DFT results

the tantalum hafnium nitride Ta$_2$HfN$_3$ (P$\bar{6}$) was studied in PW91, where its volume of the conventional unit cell equals 71.96 Å³ and its number of formula units Z equals 1.
TaVCSi (P-3m1) was studied in GGA-PBEsol, where its volume of the conventional unit cell equals 98.47 Å³ and its number of formula units Z equals 2.
the potassium silver bromide KAgBr$_2$ (P$\bar{3}$m1) was studied in LDA, where its volume of the conventional unit cell equals 107.4 Å³ and its number of formula units Z equals 1.
Within r2SCAN+rVV10, PdCl$_2$ (palladium(II) chloride) (P2$_1$/c) is found to have a volume of the conventional unit cell (Z = 4) of 264.5 Å³.
the niobium titanium oxide NbTi$_2$O$_6$ (P$\bar{3}$1m) was studied in r²SCAN, where its volume of the conventional unit cell (9 atoms) equals 96.10 Å³ and its volume per atom equals 10.68 Å³.
Within GGA-PBEsol, rhombohedral Ba$_2$BiSbO$_6$ is found to have a volume of the conventional unit cell (hexagonal axes, 30 atoms) of 466.5 Å³.
Within r2SCAN+U, TlBiMoO6 (Cm) is found to have a volume of the conventional unit cell of 270.5 Å³ and a number of atoms in the cell of 18.
GdTiO$_3$Cl (C2/m) was studied in r2SCAN+U, where its volume of the conventional unit cell equals 367.0 Å³, its number of atoms in the cell equals 24 and its volume per atom equals 15.29 Å³.
Within PET-MAD-S 1.6 (machine-learned potential), ZnPbAsSb (Cc) is found to have a volume of the conventional unit cell (Z = 4) of 473.3 Å³.
the tin lead silicide SnPb$_4$Si (Cm) was studied in r²SCAN, where its volume of the conventional unit cell equals 438.6 Å³ and its number of formula units Z equals 2.
Within PET-OMat-S (machine-learned potential), GeSi$_8$C (Cm) is found to have a volume of the conventional unit cell (20 atoms) of 365.1 Å³.
the tungsten molybdenum nitride WMo$_3$N$_4$ (C2/m) was studied in r²SCAN, where its volume of the conventional unit cell equals 161.0 Å³ and its number of formula units Z equals 2.
B$_2$NAs (P3m1) was studied in GGA-PBEsol, where its volume of the conventional unit cell equals 38.71 Å³ and its number of formula units Z equals 1.
the bismuth niobium selenide BiNbSe$_4$ (P3) was studied in r2SCAN+rVV10, where its volume of the conventional unit cell (Z = 12) equals 1875 Å³.
Within r²SCAN, PdPt$_3$SiGe$_3$ (Pm) is found to have a volume of the conventional unit cell of 128.4 Å³, a number of formula units Z of 1 and a volume per atom of 16.05 Å³.
CoTaO3 (#148) was studied in r²SCAN, where its volume of the conventional unit cell (hexagonal axes) equals 332.5 Å³ and its number of atoms in the cell equals 30.
Within MACE-MPA-0 (machine-learned potential), LiPbSn intermetallic (P6$_3$/mmc) is found to have a volume of the conventional unit cell (6 atoms) of 161.7 Å³.
Within HISS+SOC, ordered ScTa$_{0.5}$Nb$_{0.5}$Ge (P$\bar{4}$m2) is found to have a volume of the conventional unit cell (6 atoms) of 113.0 Å³.
hexagonal cadmium telluride was studied in PET-OMAD-S (machine-learned potential), where its volume of the conventional unit cell equals 137.1 Å³, its number of atoms in the cell equals 4 and its volume per atom equals 34.27 Å³.
Ti3Cu2In3 (P-62m) was studied in GGA-PBEsol, where its volume of the conventional unit cell equals 134.8 Å³, its number of atoms in the cell equals 8 and its volume per atom equals 16.85 Å³.
AuCu (P-6m2) was studied in EAM (force field), where its volume of the conventional unit cell (Z = 1) equals 27.77 Å³.
the rubidium zinc fluoride Rb$_2$ZnF$_6$ (Fm$\bar{3}$m) was studied in vdW-DF-cx, where its volume of the conventional unit cell equals 610.8 Å³ and its number of formula units Z equals 4.
Within GGA-PBEsol, the indium gallium aluminum phosphide InGa$_2$AlP$_4$ (I$\bar{4}$) is found to have a volume of the conventional unit cell of 342.2 Å³, a number of formula units Z of 2 and a volume per atom of 21.39 Å³.
Within SevenNet-0 (machine-learned potential), the magnesium cobalt telluride MgCoTe$_4$ (P2$_1$/c) is found to have a volume of the conventional unit cell (Z = 2) of 297.8 Å³.